Simulation summary

CaMg₇O₈ (#225) by r2SCAN => unit cell volume (Z = 4) 633.6 Å³
Ag₂AlPd₄Zn (#123) by r2SCAN+SOC => unit cell volume 120.0 Å³, number of atoms in the cell 8
pyrite-type N₂Sn by LDA => unit cell volume 127.6 Å³, number of atoms in the cell 12, volume per atom 10.64 Å³
ZrCo (Cmcm) by r2SCAN+rVV10 => unit cell volume 129.8 Å³, number of formula units Z 4
CdCu₂GeSSe₃ (#8) by r2SCAN+D3(BJ) => unit cell volume 349.2 Å³, number of formula units Z 2
MnPdPt₂Ru₈ (#38) by r2SCAN (remark: not the ground state) => unit cell volume (24 atoms) 334.2 Å³
B1 AgF by optB88-vdW => unit cell volume (8 atoms) 122.6 Å³, volume per atom 15.32 Å³
BaBiK (#216) by PBEsol => unit cell volume 564.7 Å³, number of formula units Z 4
BiF₆HgNa (#143) by r2SCAN => unit cell volume 117.3 Å³, number of formula units Z 1
AuClO (#148) by r2SCAN+rVV10 => unit cell volume (hexagonal axes) 1025 Å³, number of atoms in the cell 54
NaO₃ (#4) by r2SCAN => unit cell volume 103.8 Å³, number of formula units Z 2, volume per atom 12.97 Å³
Y5TiAs6 (C2/m) by r2SCAN => unit cell volume 559.0 Å³, number of formula units Z 2
C₅H₇I₂N₅ (#62) by HSE06+D3 => unit cell volume (Z = 4) 1037 Å³
Cd₄SeTe₃ (#65) by GAM => unit cell volume 483.7 Å³, number of atoms in the cell 16
Br₄CeK (#12) by r2SCAN+rVV10 => unit cell volume 439.1 Å³, number of formula units Z 2
NaLiMo2O2Br2F8 (P-1) by rev-vdW-DF2 => unit cell volume 530.6 Å³, number of formula units Z 2
BW₃ (#63) by r2SCAN => unit cell volume 212.3 Å³, number of atoms in the cell 16
LiBiSCl2 (Cmcm) by SevenNet-l3i5+D3(BJ) (machine-learned potential) => unit cell volume 425.9 Å³, number of atoms in the cell 20
TiZrSn2As2 (P4mm) by HSE06 => unit cell volume (6 atoms) 123.2 Å³, volume per atom 20.53 Å³
Na2O (Fm-3m) by r2SCAN+rVV10 => unit cell volume (Z = 4) 164.3 Å³, volume per atom 13.69 Å³
Pd₃Sn₄ (#12) by SevenNet-0 (machine-learned potential) => unit cell volume (Z = 2) 298.7 Å³, volume per atom 21.33 Å³
NiS₅Y₇ (#63) by r2SCAN => unit cell volume 1159 Å³, number of formula units Z 4
NaCl-type LaN by r2SCAN => unit cell volume (8 atoms) 148.9 Å³
Ir₆Ti₅Zn (#71) by r2SCAN+D3(BJ)-ATM => unit cell volume 348.9 Å³, number of atoms in the cell 24
cotunnite (Cl₂Pb) by r2SCAN => unit cell volume (12 atoms) 320.5 Å³, volume per atom 26.71 Å³
BiNpRb₂Se₄ (#10) by r2SCAN+rVV10 => unit cell volume (Z = 1) 255.1 Å³
Pd₃Pt₃Rh (#148) by SevenNet-0 (machine-learned potential) => unit cell volume (hexagonal axes, 42 atoms) 646.2 Å³
Co₄GeHf₂Si₃ (#38) by HSE06 => unit cell volume 264.8 Å³, number of atoms in the cell 20
Fe₃Ru₃Si₄Y₂ (#10) by PBEsol => unit cell volume (Z = 1) 176.1 Å³
GeSb₂Te₅ (#62) by r2SCAN+rVV10 => unit cell volume (Z = 4) 1190 Å³
AlCa₃Cd₂ (#123) by LDA => unit cell volume 147.6 Å³, number of atoms in the cell 6
K2PdS2 (Immm) by optB86b-vdW => unit cell volume (Z = 2) 237.4 Å³